Simulation summary

LiAcOI2 (#129); r²SCAN+SOC; valence-band spin splitting Δ_v: 0.00 meV; coefficient α of the SOC-induced valence-band spin splitting: 0.00 eV Å; spin splitting Δ_CB: 0.00 meV; conduction band spin splitting parameter α_c: 0.00 eV Å